DFT results

BiSb3SeTe5 (space group Cm) by MACE-MPA-0+D3(BJ) (machine-learned potential) → unit cell volume (Z = 2) 615.3 Å³